Calculated properties

| Formula | Space group | System | Theory | Remark | Result |
|---|---|---|---|---|---|
| ZrRh4Si2 | Pnma | - | DFT (r2SCAN) | - | plasma frequency ω_p 1.85 eV; root-mean-square Fermi velocity 1.97 ×10⁵ m/s; ρλ 30.7 ×10⁻¹⁶ Ω m²; minimum plasma frequency 1.19 eV; plasma frequency along the direction where it is highest 2.33 eV; best-axis ρλ 21.5 ×10⁻¹⁶ Ω m² |
| ZrCu2As2 | P-3m1 | - | DFT (r2SCAN) | - | electron occupation of the 4p subshell per arsenic atom 4.1; arsenic 4p band centre (filled states only, Fermi level at zero) -4.25 eV |
| Cs2MnO4 | Pnma | - | r2SCAN+U | - | bulk elastic modulus 26 GPa |
| Cu2GeSe4 | I-42m | - | DFT (r2SCAN) | - | mean imaginary part of the interband dielectric function from 800 to 2500 nm 13 |
| β-Ga2O3 | C2/m | Zn_Ga-In_Ga associate | DFT (r2SCAN) | - | association energy for In_Ga^× + Zn_Ga^• → (In_Ga-Zn_Ga)^• (energy cost of separating the pair) -0.03 eV; association energy for In_Ga^× + Zn_Ga^× → (In_Ga-Zn_Ga)^× (energy cost of separating the pair) -0.01 eV; association energy for In_Ga^× + Zn_Ga′ → (In_Ga-Zn_Ga)′ (energy cost of separating the pair) 0.01 eV |
| MnAu2Zn8 | Immm | - | r2SCAN with spin–orbit coupling | - | magnetocrystalline anisotropy constant 0.51 MJ/m³; magnetocrystalline anisotropy (MCA) 0.53 meV per magnetic atom; magnetic anisotropy field H_K 5.6 T; magnetic hardness parameter κ 3.48; theoretical maximum energy product 11 kJ/m³; spin magnetization 0.23 T |
| Mg2MnTe3 (0 1 0) surface | Cc | outermost layer Mg2Te2, subsurface MgMnTe2, from the bulk band edges | r2SCAN+rVV10 | - | valence band maximum below the vacuum level 5.93 eV |
| K2Cd2PuTe4 | C2/m | - | r2SCAN+rVV10 | - | nearest-neighbour bond length d(Cd–Te) 2.80 angstrom; nearest-neighbour bond length d(Pu–Te) 3.20 angstrom; nearest-neighbour bond length d(K–Te) 3.62 angstrom |
| TaFeCoZn | F-43m | - | DFT (r2SCAN) | - | 5d-projected local density of states at the Fermi level per eV per tantalum atom 0.23; 3d-projected local density of states at the Fermi level per eV per iron atom 0.76; 3d-projected local density of states at the Fermi level per eV per cobalt atom 0.38; 3d-projected local density of states at the Fermi level per eV per zinc atom 0.017 |
| CuZnGaSe3 | Cm | point defect Zn_Ga, optimal growth conditions for forming the defect | r2SCAN with HSE06 band edges | further charges may be stable | energy of defect formation with the Fermi level at the gap centre -0.08 eV |
| Y4NiTe2Se | P2/m | - | r2SCAN+rVV10 | - | mean imaginary part of the interband dielectric function from 800 to 2500 nm 16 |
| SrMgPdCu | R3m | - | DFT (r2SCAN) | - | plasma frequency ω_p 5.08 eV; root-mean-square Fermi velocity 7.71 ×10⁵ m/s; ρλ 15.5 ×10⁻¹⁶ Ω m²; minimum plasma frequency 3.83 eV; plasma frequency along the direction where it is highest 5.60 eV; best-axis ρλ 13.6 ×10⁻¹⁶ Ω m² |